formula, symmetry, method, result
ordered Hf0.75Zr0.25O2, "I-42m, No. 121", DFT (PBE), unit cell volume 271.3 Å³; number of atoms in the cell 24
ordered Ga0.2Al0.8Sb0.6As0.4, "R3m, No. 160", MACE-MPA-0 (machine-learned potential), "cell volume (hexagonal axes, 30 atoms) 819.3 Å³"
Ti3Pd2, P4/mmm, PET-OMat-S (machine-learned potential), unit-cell volume (10 atoms) 159.6 Å³
NiSiZr, "Imma, No. 74", DFT (PBEsol), unit cell volume (12 atoms) 168.7 Å³